formula, symmetry, theory, result
TiAg4, Immm, DFT (LDA), unit cell volume 158.3 Å³; number of atoms in the cell 10
full-Heusler Sr2AuBi, -, DFT-r2SCAN, unit cell volume (16 atoms) 506.2 Å³
AlAsO4, P1, DFT-r2SCAN, unit cell volume 356.0 Å³; number of atoms in the cell 24
ScPtPd2, P4/mmm, AM05, unit cell volume (4 atoms) 61.23 Å³
Cd2Nb2O7, Fd-3m, DFT-r2SCAN, unit cell volume (Z = 8) 1121 Å³
rock salt GeSe, -, revPBE, unit cell volume (8 atoms) 193.5 Å³; volume per atom 24.19 Å³
TaTi2SiC4, P3m1, PET-OMat-S (machine-learned potential), unit cell volume 102.9 Å³; number of atoms in the cell 8
NaFeO3, Pmc21, DFT-HSE06, unit cell volume (10 atoms) 123.3 Å³; volume per atom 12.33 Å³
LiNiPO4, Pnma, r2SCAN+D3, unit cell volume (28 atoms) 269.4 Å³
Sr4Au2N, I4/mmm, DFT-PBEsol, unit cell volume (Z = 2) 399.6 Å³
AgCoPO4, P-1, r2SCAN+U, unit cell volume 327.9 Å³; number of atoms in the cell 28; volume per atom 11.71 Å³
Ni3Cu3Sn2, P-6m2, MACE-MPA-0 (machine-learned potential), unit cell volume (Z = 1) 109.1 Å³